First-principles data

* La₂CuP₂O (space group C2/m, monoclinic): DFT (r2SCAN) elastic constant (C11) 183 GPa, elastic constant (C12) 64.0 GPa, elastic constant (C13) 43.5 GPa, elastic constant (C22) 187 GPa, elastic constant (C23) 56.8 GPa, elastic constant (C33) 140 GPa
* La₂O₂S(0001) (P3̄m1)/Sc₂O₂S(0001) (P6₃/mmc) junction: r²SCAN+rVV10 work of separation 0.954 J/m², shortest distance across 2.02 Å, interface dipole -1.15 eV
* P63/mmc Ti(0001) on C2/c GdNbO4(110), fit 3: r²SCAN+rVV10 with HSE06 band edges (remark: this method failed a lab check: a barrier's change between two metals on one substrate; 4f levels left out) electron barrier 0.762 eV, hole barrier 4.43 eV
* ZrTi3Ge2 (space group I4mm): DFT (r2SCAN) net moment 0.00 μB per atom
* BaCaSn (space group Pnma, orthorhombic), electron transport: r²SCAN + SOC (remark: The undoped crystal's own electrons and holes change the coefficient by 10 μV/K or more up to 10¹⁸ per cm³ at 600 K and up to 10¹⁹ at 900 K, and the second set's often at heavier doping and lower temperature too. Those values hang on the gap, and on giving electrons and holes the same relaxation time. r2SCAN usually makes a gap too narrow. HSE06 gives these bands a gap of 0.57 eV) highest power factor over relaxation time (900 K) 20 ×10¹⁰ W/(m K² s)
* Ru(0001) (P6₃/mmc)/SrZn₂As₂(0001) (P3̄m1) junction: r²SCAN+rVV10 (remark: this method failed a lab check: work of separation) work of separation 2.42 J/m²
* α-quartz silicon dioxide (space group P3₂21, trigonal), N–N defect pair (N_O–N_O): PBE0 transition level above valence band (-1/-2) 5.27 eV
* Zr₃Pd₃In₂Al (space group Amm2, orthorhombic): DFT (r2SCAN) mean Bader charge (Zr) 1.60 e, mean Bader charge (Pd) -1.89 e, mean Bader charge (In) -0.19 e, mean Bader charge (Al) 1.24 e
* VSeTe (space group P3m1, trigonal): rVV10 (remark: doubtful: the cell is unstable against strain in DFT) elastic constant C44 13.86 GPa, Poisson's ratio (Hill average) 0.308
* Y₂Rh₅ZnGe₂ (space group P4/mbm, tetragonal): DFT (r2SCAN) width of hyperbolic range 0.00 eV, mean interband ε2 from 800 to 2500 nm 41
* Cu₂O(AsO₄) (space group Pnnm, orthorhombic): DFT (r2SCAN) field gradient Vzz (As) 7.54 ×10²¹ V/m², field gradient's asymmetry (As) 0.72, quadrupole coupling size (As) 56.7 MHz, highest NQR line (As) 30.7 MHz
* NdCr₄Al₈ (space group I4/mmm, tetragonal): DFT (r2SCAN) tensile strain at the peak stress 28 %, ideal tensile strength along c 14.9 GPa
* silver gallium ditelluride (AgGaTe₂) (space group I4̄2d, tetragonal): G0W0 from HSE06 with spin-orbit coupling inversion energy by G0W0 (negative if inverted) 1.28 eV, margin of the class by G0W0 1.28 eV
* Sr₂CoReO₆ (space group P2₁/c, monoclinic), O-site N (site 1 of 3), 1-in-24 replacement: PBE0 (remark: not the ground state) calculated widest gap near the Fermi level 1.370 eV, calculated gap between filled and empty levels 1.370 eV, net spin moment of the cell 9 μB, largest spin moment on one atom 2.677 μB
* Mg₃Ti₂O₇ (space group Cmc2₁, orthorhombic), positive charge carriers (holes): HSE06 + SOC Seebeck coefficient at 900 K (doping 1e+18 per cm³) 786 μV/K, Seebeck coefficient at 900 K (doping 1e+19 per cm³) 587 μV/K, Seebeck coefficient at 900 K (doping 1e+20 per cm³) 390 μV/K, Seebeck coefficient at 900 K (doping 1e+21 per cm³) 201 μV/K
* In2MoO6 (space group P42/mnm), O vacancy, site 4f at 0.28 0.28 0: r²SCAN with HSE06 band edges (remark: further charges may be stable) transition level above valence band (+2/+1) 2.00 eV, transition level below conduction band (+2/+1) 0.31 eV